DFT results

compound  space group  method  result
LiMnO₄ (lithium permanganate)  Cmcm  r²SCAN+U  computed lowest direct bandgap 1.72 eV
PbSnF8  Cmmm  optB86b-vdW  D_calc 5.58 g/cm3; decomposition energy (negative if stable) 12 meV/atom